Calculated properties

Task: estimate the DFT (r2SCAN) result for As1 Ga6 N2 P2 Sb1 (#1).
Answer: unit cell volume (Z = 1) 220.4 Å³

Task: estimate the PET-OMAD-S (machine-learned potential) result for Sr3Zn6SbAs5 (P31m).
Answer: cell volume 338.6 Å³, number of formula units Z 1 and volume per atom 22.57 Å³

Task: estimate the DFT (r2SCAN) result for Na1 Se2 Yb1 (#166).
Answer: cell volume V (hexagonal axes) 300.7 Å³ and number of atoms in the cell 12

Task: estimate the DFT-PBEsol result for Au2 Cs3 P2 Rb1 (#6).
Answer: cell volume 260.8 Å³ and number of atoms in the cell 8